Computed values

When free carriers (electrons) in triclinic C2H6BiN9OS (#2) is calculated with HSE06 + SOC, the highest power factor over relaxation time (300 K) is 7.2 ×10¹⁰ W/(m K² s), the highest power factor over relaxation time (600 K) is 6.8 ×10¹⁰ W/(m K² s) and the highest power factor over relaxation time (900 K) is 6.3 ×10¹⁰ W/(m K² s).
We ran HSE06 + SOC on free carriers (electrons) in monoclinic AuO8RbSe2 (#12) and found that its highest power factor over relaxation time (300 K) is 23 ×10¹⁰ W/(m K² s), its highest power factor over relaxation time (600 K) is 33 ×10¹⁰ W/(m K² s) and its highest power factor over relaxation time (900 K) is 39 ×10¹⁰ W/(m K² s).